Formula & Symmetry & Method & Result \\
\hline
tetragonal perovskite lead titanate & - & r2SCAN meta-GGA & one-dimensional rms displacement of Pb atoms at 298 K 0.090 Å; one-dimensional rms displacement of Ti atoms at 298 K 0.070 Å; one-dimensional rms displacement of O atoms at 298 K 0.092 Å \\
Na$_2$Ni(SeO$_4$)$_2$·2H$_2$O & P$\bar{1}$ & r2SCAN+U & one-dimensional rms displacement of Na atoms at 298 K 0.143 Å; one-dimensional rms displacement of Ni atoms at 298 K 0.090 Å; one-dimensional rms displacement of H atoms at 298 K 0.162 Å; one-dimensional rms displacement of Se atoms at 298 K 0.087 Å; one-dimensional rms displacement of O atoms at 298 K 0.114 Å \\
MnO$_8$P$_2$Sn & P2$_1$/m & r2SCAN+U & one-dimensional rms displacement of Mn atoms at 298 K 0.089 Å; one-dimensional rms displacement of Sn atoms at 298 K 0.072 Å; one-dimensional rms displacement of P atoms at 298 K 0.075 Å; one-dimensional rms displacement of O atoms at 298 K 0.095 Å \\
Cd2ZnSe3 & Imm2 & r2SCAN+rVV10 & one-dimensional rms displacement of Cd atoms at 298 K 0.139 Å; one-dimensional rms displacement of Zn atoms at 298 K 0.127 Å; one-dimensional rms displacement of Se atoms at 298 K 0.117 Å \\
calcium peroxide (CaO$_2$) & C2/c & r2SCAN meta-GGA & one-dimensional rms displacement of Ca atoms at 298 K 0.078 Å; one-dimensional rms displacement of O atoms at 298 K 0.089 Å \\
hexagonal perovskite Ba$_5$O$_{15}$Ta$_4$ & - & r2SCAN meta-GGA & one-dimensional rms displacement of Ba atoms at 298 K 0.080 Å; one-dimensional rms displacement of Ta atoms at 298 K 0.058 Å; one-dimensional rms displacement of O atoms at 298 K 0.088 Å \\
PdSe2 & C2/c & r2SCAN meta-GGA & one-dimensional rms displacement of Pd atoms at 298 K 0.088 Å; one-dimensional rms displacement of Se atoms at 298 K 0.092 Å \\
B$_4$DyMo & Pbam & r2SCAN meta-GGA & one-dimensional rms displacement of Dy atoms at 298 K 0.052 Å; one-dimensional rms displacement of Mo atoms at 298 K 0.043 Å; one-dimensional rms displacement of B atoms at 298 K 0.060 Å \\
potassium tritelluride (K$_2$Te$_3$) & Pnma & r2SCAN+rVV10 & one-dimensional rms displacement of K atoms at 298 K 0.178 Å; one-dimensional rms displacement of Te atoms at 298 K 0.150 Å \\
Ga$_2$Mn$_2$Se$_5$ & P$\bar{3}$m1 & r2SCAN+rVV10 & one-dimensional rms displacement of Mn atoms at 298 K 0.138 Å; one-dimensional rms displacement of Se atoms at 298 K 0.115 Å \\
calcite-type manganese carbonate & - & r2SCAN+U & one-dimensional rms displacement of Mn atoms at 298 K 0.083 Å; one-dimensional rms displacement of C atoms at 298 K 0.077 Å; one-dimensional rms displacement of O atoms at 298 K 0.093 Å \\
BaMoO$_3$ & C222$_1$ & r2SCAN+U & one-dimensional rms displacement of Ba atoms at 298 K 0.128 Å; one-dimensional rms displacement of Mo atoms at 298 K 0.067 Å; one-dimensional rms displacement of O atoms at 298 K 0.096 Å \\
rock-salt CaTe & Fm-3m & r2SCAN+rVV10 & one-dimensional rms displacement of Ca atoms at 298 K 0.109 Å; one-dimensional rms displacement of Te atoms at 298 K 0.100 Å \\
CaLa$_2$O$_6$Rh & P2$_1$/c & r2SCAN meta-GGA & one-dimensional rms displacement of Ca atoms at 298 K 0.071 Å; one-dimensional rms displacement of La atoms at 298 K 0.077 Å; one-dimensional rms displacement of Rh atoms at 298 K 0.056 Å; one-dimensional rms displacement of O atoms at 298 K 0.090 Å \\
Na$_3$O$_6$Sr$_2$Ta & C2/m & r2SCAN meta-GGA & one-dimensional rms displacement of Na atoms at 298 K 0.121 Å; one-dimensional rms displacement of Sr atoms at 298 K 0.082 Å; one-dimensional rms displacement of Ta atoms at 298 K 0.066 Å; one-dimensional rms displacement of O atoms at 298 K 0.084 Å \\
Al$_7$C$_3$N$_3$ & P6$_3$mc & r2SCAN meta-GGA & one-dimensional rms displacement of Al atoms at 298 K 0.061 Å; one-dimensional rms displacement of C atoms at 298 K 0.061 Å; one-dimensional rms displacement of N atoms at 298 K 0.062 Å \\
Mg(HSeO$_3$)$_2$·4H$_2$O & C2/c & r2SCAN+rVV10 & one-dimensional rms displacement of Mg atoms at 298 K 0.115 Å; one-dimensional rms displacement of H atoms at 298 K 0.187 Å; one-dimensional rms displacement of Se atoms at 298 K 0.126 Å; one-dimensional rms displacement of O atoms at 298 K 0.154 Å \\
ThAgPO & P4/nmm & r2SCAN meta-GGA & one-dimensional rms displacement of Th atoms at 298 K 0.068 Å; one-dimensional rms displacement of Ag atoms at 298 K 0.104 Å; one-dimensional rms displacement of P atoms at 298 K 0.079 Å; one-dimensional rms displacement of O atoms at 298 K 0.078 Å \\
InSbTe$_3$ & R3m & r2SCAN+rVV10 & one-dimensional rms displacement of In atoms at 298 K 0.142 Å; one-dimensional rms displacement of Sb atoms at 298 K 0.121 Å; one-dimensional rms displacement of Te atoms at 298 K 0.119 Å \\
Pt$_4$Sb$_4$Zr$_3$ & I$\bar{4}$2m & r2SCAN meta-GGA & one-dimensional rms displacement of Zr atoms at 298 K 0.065 Å; one-dimensional rms displacement of Pt atoms at 298 K 0.070 Å; one-dimensional rms displacement of Sb atoms at 298 K 0.072 Å \\
BaO$_7$SrTa$_2$ & Immm & r2SCAN meta-GGA & one-dimensional rms displacement of Ba atoms at 298 K 0.089 Å; one-dimensional rms displacement of Sr atoms at 298 K 0.083 Å; one-dimensional rms displacement of Ta atoms at 298 K 0.058 Å; one-dimensional rms displacement of O atoms at 298 K 0.087 Å \\
H$_4$PdSr$_2$ & Pnma & r2SCAN meta-GGA & one-dimensional rms displacement of Sr atoms at 298 K 0.102 Å; one-dimensional rms displacement of Pd atoms at 298 K 0.100 Å; one-dimensional rms displacement of H atoms at 298 K 0.194 Å \\
Mn3SnC & Pm-3m & r2SCAN meta-GGA & one-dimensional rms displacement of Mn atoms at 298 K 0.079 Å; one-dimensional rms displacement of Sn atoms at 298 K 0.076 Å; one-dimensional rms displacement of C atoms at 298 K 0.072 Å \\
AlLa$_2$S$_6$Sc & P2$_1$/c & r2SCAN meta-GGA & one-dimensional rms displacement of La atoms at 298 K 0.095 Å; one-dimensional rms displacement of Sc atoms at 298 K 0.086 Å; one-dimensional rms displacement of Al atoms at 298 K 0.092 Å; one-dimensional rms displacement of S atoms at 298 K 0.092 Å \\
potassium chloride (KCl) & - & r2SCAN+rVV10 & one-dimensional rms displacement of K atoms at 298 K 0.151 Å; one-dimensional rms displacement of Cl atoms at 298 K 0.152 Å \\
CuGaGeTe$_4$ & I$\bar{4}$ & r2SCAN+rVV10 & one-dimensional rms displacement of Cu atoms at 298 K 0.127 Å; one-dimensional rms displacement of Ga atoms at 298 K 0.116 Å; one-dimensional rms displacement of Ge atoms at 298 K 0.105 Å; one-dimensional rms displacement of Te atoms at 298 K 0.110 Å \\
Ruddlesden-Popper Fe$_2$O$_6$Sr$_3$ & - & r2SCAN+U & one-dimensional rms displacement of Sr atoms at 298 K 0.078 Å; one-dimensional rms displacement of Fe atoms at 298 K 0.065 Å; one-dimensional rms displacement of O atoms at 298 K 0.091 Å \\
Sc3IrO6 & R-3 & r2SCAN meta-GGA & one-dimensional rms displacement of Sc atoms at 298 K 0.066 Å; one-dimensional rms displacement of Ir atoms at 298 K 0.055 Å; one-dimensional rms displacement of O atoms at 298 K 0.075 Å \\
CoO$_6$U$_2$ & P321 & r2SCAN+U & one-dimensional rms displacement of Co atoms at 298 K 0.078 Å; one-dimensional rms displacement of U atoms at 298 K 0.060 Å; one-dimensional rms displacement of O atoms at 298 K 0.089 Å \\
CCaCsFO$_3$ & P$\bar{6}$2m & r2SCAN meta-GGA & one-dimensional rms displacement of Cs atoms at 298 K 0.111 Å; one-dimensional rms displacement of Ca atoms at 298 K 0.089 Å; one-dimensional rms displacement of C atoms at 298 K 0.093 Å; one-dimensional rms displacement of O atoms at 298 K 0.117 Å; one-dimensional rms displacement of F atoms at 298 K 0.132 Å \\
B$_2$CrO$_6$Y & R$\bar{3}$ & r2SCAN+U & one-dimensional rms displacement of Y atoms at 298 K 0.071 Å; one-dimensional rms displacement of Cr atoms at 298 K 0.057 Å; one-dimensional rms displacement of B atoms at 298 K 0.068 Å; one-dimensional rms displacement of O atoms at 298 K 0.078 Å \\
AgF$_6$InNi & P$\bar{3}$1c & r2SCAN+U & one-dimensional rms displacement of Ag atoms at 298 K 0.129 Å; one-dimensional rms displacement of Ni atoms at 298 K 0.114 Å; one-dimensional rms displacement of In atoms at 298 K 0.116 Å; one-dimensional rms displacement of F atoms at 298 K 0.144 Å \\